First-principles data

formula; space group; theory; result
SbAsP2Se6; P1; vdW-DF-cx; "volume of the unit cell 246.0 Å³; number of formula units Z 1; volume per atom 24.60 Å³"
W5Al; Cmmm; EAM (force field); unit cell volume (Z = 2) 196.2 Å³
Nb2Os; P-3m1; MACE-MPA-0 (machine-learned potential); "unit cell volume 100.4 Å³; number of atoms in the cell 6; volume per atom 16.74 Å³"
LiRhAl2; Fm-3m; r²SCAN; volume of the conventional unit cell (Z = 4) 215.2 Å³
Ag4Cr3MnO8; C2/m; PBE+U; "unit-cell volume (32 atoms) 406.4 Å³; volume per atom 12.70 Å³"
In8PAs5Sb2; R3m; GFN1-xTB (tight binding); "unit-cell volume (hexagonal axes) 1412 Å³; number of formula units Z 3"
W6Si3CN2; P2; r²SCAN; "cell volume V 155.2 Å³; number of formula units Z 1"
HfZr2Ga2; P4/mbm; HSE; "cell volume V 197.2 Å³; number of formula units Z 2"
Ru4Al3Si; Im-3m; PET-OMAD-S (machine-learned potential); "unit cell volume 205.5 Å³; number of formula units Z 2; volume per atom 12.84 Å³"
CuAu-ordered Ga2AsP; P-4m2; GGA-PBE; "cell volume V 89.12 Å³; number of formula units Z 1; volume per atom 22.28 Å³"
MgReB4; Pbam; r²SCAN; "volume of the conventional unit cell 229.9 Å³; number of formula units Z 4"
Sr-åkermanite (Sr2MgSi2O7); P-421m; LAK; "volume of the unit cell 334.8 Å³; number of atoms in the cell 24"
MgAuAl3; I4mm; r²SCAN; "volume of the conventional unit cell (10 atoms) 187.4 Å³; volume per atom 18.74 Å³"
Al4NAs2Sb; I-4; BEEF-vdW; "cell volume (Z = 2) 333.8 Å³; volume per atom 20.86 Å³"
RbMg4Sb3; R-3m; vdW-DF-C09; "unit-cell volume (hexagonal axes) 745.1 Å³; number of formula units Z 3"
NiIr3Si4; Pm; r²SCAN; "conventional cell volume 110.3 Å³; number of atoms in the cell 8"
La2FeAlO6; R-3; GGA-PBEsol; cell volume (hexagonal axes, 30 atoms) 342.0 Å³
rhombohedral KNbO3; R3m; LDA; "unit cell volume (hexagonal axes) 187.2 Å³; number of atoms in the cell 15"
Ba8Cu4(AsO4)7(PO4); Pm; r2SCAN+U; "volume of the conventional unit cell (Z = 1) 889.2 Å³; volume per atom 17.10 Å³"
HfTiInAl; P4mm; r²SCAN; "conventional cell volume 74.98 Å³; number of formula units Z 1; volume per atom 18.75 Å³"
Sn5Si9; Imm2; GGA-PBEsol; "unit-cell volume 688.0 Å³; number of formula units Z 2"
Fe4AlGe3; Im-3m; r²SCAN; cell volume (Z = 2) 182.6 Å³
Hf3Os2Pt7; P4/mmm; r²SCAN; "cell volume V 190.6 Å³; number of atoms in the cell 12"
CoIr3; I4/mmm; r²SCAN; "unit cell volume (8 atoms) 108.5 Å³; volume per atom 13.56 Å³"
PrSbTe; P4/nmm; r2SCAN+rVV10; "conventional cell volume 181.4 Å³; number of formula units Z 2"
In3GeO6; Cmc21; r²SCAN; "cell volume 517.6 Å³; number of atoms in the cell 40"
Ti2Ru3Al; Cmmm; HSE; "volume of the unit cell 166.1 Å³; number of atoms in the cell 12; volume per atom 13.84 Å³"
Cr12Ir3Rh; Fm-3; GGA-PBEsol; "unit cell volume 771.7 Å³; number of formula units Z 4"
NaZnSH; R-3m; r2SCAN+D3(BJ)-ATM+SOC; "cell volume V (hexagonal axes) 388.6 Å³; number of formula units Z 6"
Cs2InGaF6; R-3m; r²SCAN; "unit cell volume (hexagonal axes) 1250 Å³; number of atoms in the cell 60; volume per atom 20.83 Å³"
PbBi2ZrO6; R3; LDA; unit-cell volume (hexagonal axes, Z = 3) 452.4 Å³
hcp Nb; P63/mmc; LDA; "unit-cell volume 35.09 Å³; number of atoms in the cell 2"